DFT results

Formula	Space group	Method	Result
rhombohedral HgTl8S4	No. 166	r²SCAN+rVV10	L* value 68; a* 2; yellowness (b*) 0.00; C* value in CIELAB color space 2
Cs2KAlAs2	Ibam	r²SCAN+rVV10	energy above the ground-state hull 0.0 meV per atom; E_coh 2.76 eV atom⁻¹; calculated density 3.97 g/cm^3
cubic AuCuEr2	No. 225	DFT (PBEsol)	calculated electronic band gap 0.0 eV
rhombohedral KCsH2	No. 160	hybrid DFT (HSE06)	lowest zone-centre optic mode frequency (negative when imaginary) 52.21 cm⁻¹
monoclinic VK3O3S	No. 11	DFT (r2SCAN)	highest LO frequency of the IR-active modes 926 cm⁻¹
NpCl4	I41/amd	r²SCAN+rVV10 and HSE06	total (electronic + ionic) dielectric constant 15
orthorhombic NiMn3P2	No. 26	DFT (r2SCAN)	magnetic moment at the Ni site 0.18 μB
monoclinic ZrMo4STe9	No. 8	r²SCAN+rVV10	electronic DOS in a window of about ±0.4 eV centered on the Fermi energy 0.322 states/eV per atom